{"compound": "La2Ru3B5", "space_group": "#5", "method": "r2SCAN", "E_form [eV/atom]": -0.56}
{"compound": "Ta2Nb2V7Ge", "space_group": "#164", "method": "PBEsol", "E_form [eV/atom]": -0.21}
{"compound": "InNb3O6", "space_group": "P21/c", "method": "r2SCAN", "E_form [eV/atom]": -2.47}
{"compound": "K3Sc2RhO6", "space_group": "#12", "method": "r2SCAN", "E_form [eV/atom]": -2.42}
{"compound": "Ca3YCu4O8", "space_group": "#139", "method": "r2SCAN", "E_form [eV/atom]": -2.12}
{"compound": "ordered BaHf0.75Ti0.25O3", "space_group": "#123", "method": "HSE06", "E_form [eV/atom]": -3.39}
{"compound": "SrIrRhO6", "space_group": "P-31c", "method": "PBEsol", "E_form [eV/atom]": -1.31}
{"compound": "RbInVBr6", "space_group": "#163", "method": "r²SCAN+U+rVV10", "E_form [eV/atom]": -1.29}